Simulation summary

When Al2Ga3P4Sb in R3m, rhombohedral is calculated with SevenNet-l3i5 (machine-learned potential), the unit-cell volume (hexagonal axes) is 670.7 Å³ and the number of formula units Z is 3.
We ran r2SCAN+U on CuNiHfO4 in Pc, monoclinic and found that its unit-cell volume is 757.4 Å³, its number of formula units Z is 10 and its volume per atom is 10.82 Å³.
We ran GGA-PBEsol on zinc blende InP in F-43m, cubic and found that its unit-cell volume is 202.6 Å³ and its number of formula units Z is 4.
When CsK2Au3Bi2 in R-3m, rhombohedral is calculated with rev-vdW-DF2, the unit-cell volume (hexagonal axes, 24 atoms) is 777.4 Å³.
We ran r2SCAN+rVV10 on Ag2HgSnTe2S2 in C2, monoclinic and found that its unit-cell volume is 451.0 Å³ and its number of atoms in the cell is 16.
When BaHfAu2Ga2 in Amm2, orthorhombic is calculated with SevenNet-l3i5 (machine-learned potential), the unit-cell volume is 284.4 Å³ and the number of atoms in the cell is 12.
When In3GaSe4 in P3m1, trigonal is calculated with PET-OMAD-S+D3(BJ) (machine-learned potential), the unit-cell volume is 418.2 Å³ and the number of formula units Z is 2.
We ran r²SCAN on BaSrGa2Se5 in Pbca, orthorhombic and found that its unit-cell volume (Z = 8) is 2043 Å³.